First-principles data

* Sr3NiO4 in #167: r²SCAN unit cell volume (hexagonal axes) 741.6 Å³, number of atoms in the cell 48, volume per atom 15.45 Å³
* VCd2Ge in P4/mmm: r²SCAN (remark: doubtful) unit cell volume (Z = 1) 74.04 Å³
* BaAuPb3 in #107: r²SCAN unit-cell volume (Z = 2) 318.3 Å³, volume per atom 31.83 Å³
* NbMo3 in #166: PET-OMat-S (machine-learned potential) volume of the unit cell (hexagonal axes, Z = 3) 196.1 Å³, volume per atom 16.34 Å³
* YVSe4 in #88: r²SCAN volume of the unit cell 604.3 Å³, number of formula units Z 4
* Dy2TeS2 in Pnma: r²SCAN volume of the unit cell 483.2 Å³, number of atoms in the cell 20
* ordered Ga0.5Al0.5P in #166: SOGGA conventional cell volume (hexagonal axes) 489.3 Å³, number of atoms in the cell 24
* ordered Sn0.5Si0.5O2 in #4: PBEsol cell volume V (12 atoms) 176.3 Å³, volume per atom 14.69 Å³